Computed values

formula & symmetry & functional & main component Vzz of the EFG tensor at C [×10²¹ V/m²] & EFG asymmetry parameter η at the C site \\
\hline
monoclinic Na3MnSiO4(CO3) & P2_1/m, #11 & r2SCAN+U & 2.95 & 0.24 \\